DFT results

When interstitial Mg (Mg_i) diffusion in rutile TiO2 (2+ charge state) is calculated with RPA+ on r2SCAN's orbitals (remark: this method missed its lab check), the migration energy along the [0 0 1] direction is 0.35 eV.
When vacancy-assisted diffusion of substitutional B on Si sites in 3C-SiC (neutral charge state, unpaired electrons: 1) is calculated with RPA+ on HSE06's orbitals (remark: The program warned of lost_moment; this method missed its lab check), the migration barrier in all three dimensions is 7.70 eV.